{"formula": "V₂ReAl", "sg": "P4₂/mmc, no. 131", "xc": "GGA-PBEsol", "optical reflectance for 589 nm light [%]": 56.32, "193 nm refractive index": 1.297}
{"formula": "ScAl₂B₆", "sg": "P6/mmm, no. 191", "xc": "LAK", "optical reflectance for 589 nm light [%]": 41.88, "589 nm refractive index": 2.694, "imaginary part of the refractive index at 589 nm": 2.212, "193 nm refractive index": 2.412, "imaginary part of the refractive index at 193 nm": 2.554}